Li4CuV5O15Cl (#75) by r2SCAN+U => energy above hull (E_hull) 64 meV atom⁻¹, density 2.82 g/cc
Ca2NI (#194) by r²SCAN => energy above hull (E_hull) 0.0 meV atom⁻¹, cohesive energy 3.93 eV atom⁻¹, density 4.03 g/cc, ΔHf (incl. SOC) -1.372 eV atom⁻¹
Ba4Sr2Ca3 (#2) by r²SCAN => energy above hull (E_hull) 0.0 meV atom⁻¹, cohesive energy 2.02 eV atom⁻¹, density 2.80 g/cc
C14H18Cl2N2Pd (#2) by r2SCAN+rVV10 => energy above hull (E_hull) 161 meV atom⁻¹, cohesive energy 4.66 eV atom⁻¹, density 1.81 g/cc
K6MgTe4 (#186) by r2SCAN+rVV10 => energy above hull (E_hull) 0.0 meV atom⁻¹, cohesive energy 2.82 eV atom⁻¹, density 2.95 g/cc, ΔHf (incl. SOC) -1.238 eV atom⁻¹
LiBa2AgP2 (#187) by r2SCAN+rVV10 => energy above hull (E_hull) 1 meV atom⁻¹, cohesive energy 3.73 eV atom⁻¹, density 4.90 g/cc
Cs6AgAu2I3 (#12) by r2SCAN+rVV10 => energy above hull (E_hull) 108 meV atom⁻¹, cohesive energy 2.56 eV atom⁻¹, density 4.47 g/cc, ΔHf (incl. SOC) -0.876 eV atom⁻¹
ordered Zr0.75Ti0.25S2 (#166) by r2SCAN+rVV10 => energy above hull (E_hull) 26 meV atom⁻¹, cohesive energy 5.66 eV atom⁻¹, density 3.54 g/cc
PtGeO4 (P2/m) by r²SCAN => energy above hull (E_hull) 41 meV atom⁻¹, cohesive energy 4.67 eV atom⁻¹, density 9.08 g/cc, ΔHf (incl. SOC) -1.198 eV atom⁻¹
Ruddlesden-Popper dicalcium manganate (#142) by r2SCAN+U => energy above hull (E_hull) 0.0 meV atom⁻¹, density 4.10 g/cc [observed: Ca2MnO4 (K2NiF4 type, I4/mmm): density 4.067 g/cm³ (powder, 298 K, from measured lattice constants, X-ray density)]
C3H10NBr (P21/m) by r2SCAN+rVV10 => energy above hull (E_hull) 94 meV atom⁻¹, cohesive energy 3.79 eV atom⁻¹, density 1.74 g/cc
K2Se2O5 (#1) by r²SCAN => energy above hull (E_hull) 39 meV atom⁻¹, cohesive energy 3.66 eV atom⁻¹, density 2.82 g/cc
Li2Al2Si4O11(OH)2·H2O (P1) by r²SCAN => energy above hull (E_hull) 84 meV atom⁻¹, cohesive energy 5.50 eV atom⁻¹, density 2.33 g/cc [observed: density 2.28 g/cm³ (bikitaite, calculated from X-ray cell)]
BaSr4Zn2 (#65) by r²SCAN => energy above hull (E_hull) 101 meV atom⁻¹, cohesive energy 1.76 eV atom⁻¹, density 3.47 g/cc
La2Te4O11 (#15) by r²SCAN => energy above hull (E_hull) 0.0 meV atom⁻¹, cohesive energy 4.81 eV atom⁻¹, density 5.86 g/cc, ΔHf (incl. SOC) -1.967 eV atom⁻¹ [observed: formation enthalpy -3116.5 kJ/mol (298.15 K, solution calorimetry)]
Ca4BiSbI2 (#10) by r2SCAN+rVV10 => energy above hull (E_hull) 23 meV atom⁻¹, cohesive energy 3.56 eV atom⁻¹, density 4.47 g/cc, ΔHf (incl. SOC) -1.403 eV atom⁻¹